r²SCAN+rVV10 run on K6CdTe4 (space group No. 186) finished: incompressibility = 16 GPa
GGA-PBEsol run on Ru2MoAl7Co (space group No. 8) finished: incompressibility = 161 GPa
r²SCAN run on Y4Ni3Ge (space group No. 25) finished: incompressibility = 80 GPa
GGA-PBEsol run on Nb6InSb (space group No. 200) finished: incompressibility = 175 GPa